* cubic TiRhBa2O6 (space group Fm-3m): r2SCAN Ba-5d N(E$_{F}$) per eV per Ba atom 0.048, Rh-4d N(E$_{F}$) per eV per Rh atom 1.67, Ti-3d N(E$_{F}$) per eV per Ti atom 0.040, O-2p N(E$_{F}$) per eV per O atom 0.27
* TaRhPd (space group Cmcm): r2SCAN Ta-5d N(E$_{F}$) per eV per Ta atom 0.31, Rh-4d N(E$_{F}$) per eV per Rh atom 0.25, Pd-4d N(E$_{F}$) per eV per Pd atom 0.061
* Mn$_{2}$CoAu (space group P4/mmm, #123): r2SCAN Mn-3d N(E$_{F}$) per eV per Mn atom 0.19, Co-3d N(E$_{F}$) per eV per Co atom 0.21, Au-5d N(E$_{F}$) per eV per Au atom 0.065
* La4SnBi2Te (space group I-4m2): r2SCAN+rVV10 La-5d N(E$_{F}$) per eV per La atom 0.16, La-4f N(E$_{F}$) per eV per La atom 0.032, Sn-5s N(E$_{F}$) per eV per Sn atom 0.001, Sn-5p N(E$_{F}$) per eV per Sn atom 0.31, Bi-6s N(E$_{F}$) per eV per Bi atom 0.001, Bi-6p N(E$_{F}$) per eV per Bi atom 0.076
* Hf4Ni2SbAs (space group Pm): r2SCAN Hf-5d N(E$_{F}$) per eV per Hf atom 0.84, Ni-3d N(E$_{F}$) per eV per Ni atom 0.62, Sb-5s N(E$_{F}$) per eV per Sb atom 0.011, Sb-5p N(E$_{F}$) per eV per Sb atom 0.11, As-4s N(E$_{F}$) per eV per As atom 0.008, As-4p N(E$_{F}$) per eV per As atom 0.076
* Eu2Tc2O7 (space group Fd-3m): r2SCAN Eu-5d N(E$_{F}$) per eV per Eu atom 0.048, Eu-4f N(E$_{F}$) per eV per Eu atom 3.34, Tc-4d N(E$_{F}$) per eV per Tc atom 0.37, O-2p N(E$_{F}$) per eV per O atom 0.15
* LuZnSn$_{2}$ (space group P4/nmm, #129): r2SCAN Lu-5d N(E$_{F}$) per eV per Lu atom 0.61, Lu-4f N(E$_{F}$) per eV per Lu atom 0.002, Zn-3d N(E$_{F}$) per eV per Zn atom 0.011, Sn-5s N(E$_{F}$) per eV per Sn atom 0.043, Sn-5p N(E$_{F}$) per eV per Sn atom 0.33
* FeRu$_{4}$Zn$_{2}$Ge (space group P4/mmm, #123): r2SCAN Fe-3d N(E$_{F}$) per eV per Fe atom 0.36, Ru-4d N(E$_{F}$) per eV per Ru atom 1.54, Zn-3d N(E$_{F}$) per eV per Zn atom 0.055, Ge-4s N(E$_{F}$) per eV per Ge atom 0.026, Ge-4p N(E$_{F}$) per eV per Ge atom 0.11
* Lu5Tl3 (space group P63/mcm): r2SCAN Lu-5d N(E$_{F}$) per eV per Lu atom 1.09, Lu-4f N(E$_{F}$) per eV per Lu atom 0.003, Tl-6s N(E$_{F}$) per eV per Tl atom 0.017, Tl-6p N(E$_{F}$) per eV per Tl atom 0.68
* LaPt$_{2}$Ga$_{2}$ (space group I4/mmm, #139): r2SCAN La-5d N(E$_{F}$) per eV per La atom 0.79, La-4f N(E$_{F}$) per eV per La atom 0.13, Pt-5d N(E$_{F}$) per eV per Pt atom 0.30, Ga-4s N(E$_{F}$) per eV per Ga atom 0.064, Ga-4p N(E$_{F}$) per eV per Ga atom 0.55
* BiTeO4 (space group C2/c): r2SCAN Bi-6s N(E$_{F}$) per eV per Bi atom 0.004, Bi-6p N(E$_{F}$) per eV per Bi atom 0.075, Te-5s N(E$_{F}$) per eV per Te atom 0.25, Te-5p N(E$_{F}$) per eV per Te atom 0.052, O-2p N(E$_{F}$) per eV per O atom 0.11
* Y$_{2}$Ir$_{3}$ZnGa$_{4}$ (space group P$\bar{4}$m2, #115): r2SCAN Y-4d N(E$_{F}$) per eV per Y atom 0.57, Ir-5d N(E$_{F}$) per eV per Ir atom 0.51, Zn-3d N(E$_{F}$) per eV per Zn atom 0.020, Ga-4s N(E$_{F}$) per eV per Ga atom 0.041, Ga-4p N(E$_{F}$) per eV per Ga atom 0.38
* SrYIn$_{4}$O$_{8}$ (space group R3m, #160): r2SCAN Sr-4d N(E$_{F}$) per eV per Sr atom 0.043, Y-4d N(E$_{F}$) per eV per Y atom 0.014, In-5s N(E$_{F}$) per eV per In atom 0.15, In-5p N(E$_{F}$) per eV per In atom 0.050, O-2p N(E$_{F}$) per eV per O atom 0.061
* HoAuSn (space group P6$_{3}$mc, #186): r2SCAN Ho-5d N(E$_{F}$) per eV per Ho atom 0.20, Au-5d N(E$_{F}$) per eV per Au atom 0.034, Sn-5s N(E$_{F}$) per eV per Sn atom 0.004, Sn-5p N(E$_{F}$) per eV per Sn atom 0.069
* Ba4PtI3 (space group P2/c): r2SCAN+rVV10 Ba-5d N(E$_{F}$) per eV per Ba atom 0.23, Pt-5d N(E$_{F}$) per eV per Pt atom 0.039, I-5p N(E$_{F}$) per eV per I atom 0.013
* Sc$_{2}$CoIn$_{8}$ (space group P4/mmm, #123): r2SCAN Sc-3d N(E$_{F}$) per eV per Sc atom 0.59, Co-3d N(E$_{F}$) per eV per Co atom 0.86, In-5s N(E$_{F}$) per eV per In atom 0.060, In-5p N(E$_{F}$) per eV per In atom 0.20